{"compound": "Cu2CdSiSe3S", "space_group": "Cm", "method": "an optimally tuned hybrid (PBE-based)", "SR exact-exchange weight from optimal tuning [%]": 27.3, "WF spread Ω for the orbital used to tune the hybrid [Å²]": 0.71}
{"compound": "half-Heusler hafnium nickel tin", "space_group": "F-43m", "method": "an optimally tuned hybrid (PBE-based)", "SR exact-exchange weight from optimal tuning [%]": 13.1, "WF spread Ω for the orbital used to tune the hybrid [Å²]": 5.68}
{"compound": "AgBiF4", "space_group": "I41/amd", "method": "an optimally tuned hybrid (PBE-based)", "SR exact-exchange weight from optimal tuning [%]": 47.9, "WF spread Ω for the orbital used to tune the hybrid [Å²]": 1.67}
{"compound": "B1 magnesium selenide", "method": "an optimally tuned hybrid (PBE-based)", "SR exact-exchange weight from optimal tuning [%]": 36.7, "WF spread Ω for the orbital used to tune the hybrid [Å²]": 2.38}
{"compound": "TlSbO3", "space_group": "R3m", "method": "an optimally tuned hybrid (PBE-based)", "SR exact-exchange weight from optimal tuning [%]": 45.2, "WF spread Ω for the orbital used to tune the hybrid [Å²]": 2.38}
{"compound": "Al7BN8", "space_group": "Cm", "method": "an optimally tuned hybrid (PBE-based)", "SR exact-exchange weight from optimal tuning [%]": 28.1, "WF spread Ω for the orbital used to tune the hybrid [Å²]": 1.31}
{"compound": "BaMg2Sb2", "space_group": "P-3m1", "method": "an optimally tuned hybrid (PBE-based)", "SR exact-exchange weight from optimal tuning [%]": 31.4, "WF spread Ω for the orbital used to tune the hybrid [Å²]": 4.25}